ZnMnInS4 (space group No. 74) | r2SCAN | manganese site moment 3.81 μ_B
Ba2Cu2Cd2S5 (space group No. 12), (100) surface plane, film thickness 13.2 Å | HSE06 | surface ionisation energy 4.41 eV
ordered In0.25Al0.75As (space group No. 215) | the Wannier-Mott model (on r2SCAN's masses and permittivity) (remark: by the Wannier-Mott model) | calculated exciton binding energy E_b accounted for in the optical band gap 0.02 eV
chalcopyrite MgSnSb2 | r2SCAN+rVV10 | volume per atom 34.3 Å³ per atom
MnVO3 (space group P-1) | r2SCAN+U shifted to the HSE06 gap | index of refraction at 58° to the a-axis for a wavelength of 589 nm 2.42 | refractive index at 589 nm in a direction 26° from the b axis 2.50 | index of refraction at 32° to the a-axis for a wavelength of 589 nm 2.88
zirconium disulphide (ZrS2) (space group No. 166), point defect Nb_Zr | HSE06 | ε(+1/0) − E_v 0.96 eV | E_c − ε(+1/0) 0.67 eV | ε(0/−1) − E_v 1.58 eV | E_c − ε(0/−1) 0.06 eV
Al35NbN36 (space group No. 156), neutral point defect v_N | r2SCAN | vacancy-induced Δμ_tot -1 μ_B
La3PSe6 (space group No. 36) | r2SCAN+rVV10 | number of electrons in occupied 5d states per La atom 1.8 | number of electrons in occupied 4f states per La atom 0.2 | barycentre of the filled part of the La 4f band referenced to the valence band edge E_v -1.28 eV | number of electrons in occupied 3p states per P atom 2.9 | number of electrons in occupied 4p states per Se atom 4.6 | barycentre of the filled part of the Se 4p band referenced to the valence band edge E_v -2.12 eV